melt-quenched amorphous Sb53Se47 by r2SCAN+rVV10 (remark: a learned potential made the glass) → S_vib(300 K) 5.53 k_B per atom, zero-point energy (ZPE) 20.6 meV per atom
Zr3TiB8 [P6/mmm] by r2SCAN, harmonic → ratio of upper to lower edge energy of the lowest-energy phonon gap with the r2SCAN meta-GGA (taken as 1 if gapless) 1.26, r2SCAN ZPE 93.2 meV per atom, vib. entropy (298 K, r2SCAN) 136 J/(mol K)
ScBr3 [#148] by r2SCAN+rVV10 → Cv (T = 50 K) 42.8 J/(mol K), Cv (T = 100 K) 72.0 J/(mol K), Cv (T = 200 K) 90.4 J/(mol K), Cv (T = 298 K) 95.2 J/(mol K), Cv (T = 600 K) 98.8 J/(mol K), Cv (T = 1000 K) 99.2 J/(mol K); vs measured: heat capacity 95.3 J/(mol K) (298.15 K)
NiSnSb [#31] by r2SCAN, harmonic, at constant volume → CV(298 K) from r2SCAN harmonic phonons 71.7 J/(mol K)
Y3Au2 [#127] by r2SCAN → E above hull 48 meV per atom, cohesive energy Ec 4.60 eV per atom, DOS at EF 1.25 per eV per atom, unrenormalised electronic heat capacity coefficient 14.75 mJ/(mol K²), ρ_calc 8.68 g/cm^3, spin-orbit-corrected formation energy per atom -0.801 eV per atom
KAlP4O12 [#12] by r2SCAN → vibrational contribution to the entropy at 50 K 22 J/(mol K), vibrational contribution to the entropy at 100 K 74 J/(mol K), vibrational contribution to the entropy at 200 K 184 J/(mol K), vibrational contribution to the entropy at 298 K 281 J/(mol K), vibrational contribution to the entropy at 600 K 511 J/(mol K), vibrational contribution to the entropy at 1000 K 716 J/(mol K)
ZrW2Mo3N6 [#149] by PBEsol+DMFT → linear specific heat coefficient γ 13.63 mJ/(mol K²)
Y2PdAl [#225] by r2SCAN → E above hull 98 meV per atom, cohesive energy Ec 4.59 eV per atom, DOS at EF 0.72 per eV per atom, unrenormalised electronic heat capacity coefficient 6.80 mJ/(mol K²), ρ_calc 5.65 g/cm^3
TiVB4 [#191], 1 + 1 superlattice by PBEsol+DMFT → linear specific heat coefficient γ 5.298 mJ/(mol K²)
CaTe2 [I4/mcm] by r2SCAN → lowest optical phonon frequency at Γ (imaginary shown as negative) 48.35 cm^-1, Cp at room temperature 75.00 J/(mol K), S at 298.15 K 131.70 J/(mol K)
Ni2GaSb [#187], on the lattice of Ni2SnSb by PBEsol+DMFT → linear specific heat coefficient γ 7.216 mJ/(mol K²)
Rb2BaZn3F12 [#166] by r2SCAN → E above hull 12 meV per atom, cohesive energy Ec 3.73 eV per atom, DOS at EF 0.21 per eV per atom, unrenormalised electronic heat capacity coefficient 8.8 mJ/(mol K²), ρ_calc 4.35 g/cm^3
LaRhGa11 [#12] by r2SCAN → E above hull 134 meV per atom, cohesive energy Ec 3.37 eV per atom, DOS at EF 0.35 per eV per atom, unrenormalised electronic heat capacity coefficient 10.8 mJ/(mol K²), ρ_calc 7.13 g/cm^3
pyrite-type MgF2 by r2SCAN → vibrational contribution to the entropy at 50 K 1.5 J/(mol K), vibrational contribution to the entropy at 100 K 9.6 J/(mol K), vibrational contribution to the entropy at 200 K 33.9 J/(mol K), vibrational contribution to the entropy at 298 K 55.8 J/(mol K), vibrational contribution to the entropy at 600 K 102.3 J/(mol K), vibrational contribution to the entropy at 1000 K 139.2 J/(mol K); vs measured: MgF2 (P42/mnm): standard entropy 13.68 cal/(mol K) (single crystal, 298.15 K, adiabatic calorimetry)
AgAu5Sb6 [#12] by r2SCAN → E above hull 80 meV per atom, cohesive energy Ec 2.92 eV per atom, DOS at EF 0.47 per eV per atom, unrenormalised electronic heat capacity coefficient 13.2 mJ/(mol K²), ρ_calc 10.83 g/cm^3, spin-orbit-corrected formation energy per atom 0.014 eV per atom
CaAgSn3 [#8] by r2SCAN → E above hull 123 meV per atom, cohesive energy Ec 3.16 eV per atom, DOS at EF 0.27 per eV per atom, unrenormalised electronic heat capacity coefficient 3.15 mJ/(mol K²), ρ_calc 6.12 g/cm^3, spin-orbit-corrected formation energy per atom -0.216 eV per atom
MgYRh2Ga2 [#164] by PBEsol+DMFT → linear specific heat coefficient γ 4.644 mJ/(mol K²)
Pt2HfGa [#194] by r2SCAN → E above hull 0.0 meV per atom, cohesive energy Ec 6.22 eV per atom, DOS at EF 0.41 per eV per atom, unrenormalised electronic heat capacity coefficient 3.92 mJ/(mol K²), ρ_calc 15.59 g/cm^3, spin-orbit-corrected formation energy per atom -1.065 eV per atom
rock-salt ScS by r2SCAN, harmonic → ratio of upper to lower edge energy of the lowest-energy phonon gap with the r2SCAN meta-GGA (taken as 1 if gapless) 1.53, r2SCAN ZPE 41.4 meV per atom, vib. entropy (298 K, r2SCAN) 53.4 J/(mol K)
TlErTe2 [#166] by r2SCAN+rVV10 → vibrational contribution to the entropy at 50 K 46.8 J/(mol K), vibrational contribution to the entropy at 100 K 100.4 J/(mol K), vibrational contribution to the entropy at 200 K 164.8 J/(mol K), vibrational contribution to the entropy at 298 K 203.6 J/(mol K), vibrational contribution to the entropy at 600 K 272.8 J/(mol K), vibrational contribution to the entropy at 1000 K 323.6 J/(mol K)
TiTa4W3 [#47] by r2SCAN → E above hull 22 meV per atom, cohesive energy Ec 7.61 eV per atom, DOS at EF 0.84 per eV per atom, unrenormalised electronic heat capacity coefficient 15.84 mJ/(mol K²), ρ_calc 16.2 g/cm^3, spin-orbit-corrected formation energy per atom -0.061 eV per atom
RbEu(SO4)2 [#15] by r2SCAN → Cv (T = 50 K) 54 J/(mol K), Cv (T = 100 K) 107 J/(mol K), Cv (T = 200 K) 164 J/(mol K), Cv (T = 298 K) 202 J/(mol K), Cv (T = 600 K) 259 J/(mol K), Cv (T = 1000 K) 282 J/(mol K)
LaRh6Sn4 [#187] by r2SCAN → E above hull 14 meV per atom, cohesive energy Ec 5.10 eV per atom, DOS at EF 0.38 per eV per atom, unrenormalised electronic heat capacity coefficient 9.8 mJ/(mol K²), ρ_calc 10.08 g/cm^3, spin-orbit-corrected formation energy per atom -0.589 eV per atom
VNiCoGa [#216] by PBEsol+DMFT → linear specific heat coefficient γ 28.036 mJ/(mol K²)
Ag16In15SbSe16S16 [#5], element: Sb by a learned potential, harmonic, on a structure that the potential relaxed and DFT didn't → first phononic band gap edge ratio from a machine-learned interatomic potential (upper/lower, 1 when there is no gap) 1.04, vibrational zero-point energy calculated with a machine learning force field 28.2 meV per atom, MLIP vibrational entropy S_vib at 298 K 2605 J/(mol K), Sb phonon band center (MLIP) 106 cm^-1
Co3Ni4 [#139] by r2SCAN → Cv (T = 50 K) 23.1 J/(mol K), Cv (T = 100 K) 88.9 J/(mol K), Cv (T = 200 K) 144.9 J/(mol K), Cv (T = 298 K) 160.3 J/(mol K), Cv (T = 600 K) 170.8 J/(mol K), Cv (T = 1000 K) 172.9 J/(mol K)
RhAs2 [#14] by PBEsol → lowest optical phonon frequency at Γ (imaginary shown as negative) 98.57 cm^-1, orientation-averaged linear thermal expansion coefficient αL(300 K) 6.684 ppm/°C, Grüneisen parameter at room temperature 1.368, Cp at room temperature 69.33 J/(mol K), S at 298.15 K 83.58 J/(mol K)
YMg3Zn4 [#123] by r2SCAN → E above hull 56 meV per atom, cohesive energy Ec 2.08 eV per atom, DOS at EF 0.43 per eV per atom, unrenormalised electronic heat capacity coefficient 8.16 mJ/(mol K²), ρ_calc 4.71 g/cm^3
Cu6Sn5 in which gallium replaces 2 of 10 tin atoms by r2SCAN → volume change on formation from the elements -5.70 %, energy of formation ΔEf -0.0444 eV/atom, energy above the convex hull of competing phases 0.026 eV/atom
Ni9Al2Sb [#123] by r2SCAN → E above hull 7 meV per atom, cohesive energy Ec 4.62 eV per atom, DOS at EF 0.48 per eV per atom, unrenormalised electronic heat capacity coefficient 13.6 mJ/(mol K²), ρ_calc 8.48 g/cm^3, spin-orbit-corrected formation energy per atom -0.317 eV per atom
ZrVSi [#129] by PBEsol+DMFT (remark: doubtful: differences from other cells or methods may come from unequal k-meshes, smearings or other settings) → linear specific heat coefficient γ 3.939 mJ/(mol K²)
NbRuAs [#216] by PET-OMAD-S (machine-learned potential) → lowest optical phonon frequency at Γ (imaginary shown as negative) 195.9 cm^-1, orientation-averaged linear thermal expansion coefficient αL(300 K) 7.514 ppm/°C, Grüneisen parameter at room temperature 1.792, Cp at room temperature 70.38 J/(mol K), S at 298.15 K 87.96 J/(mol K)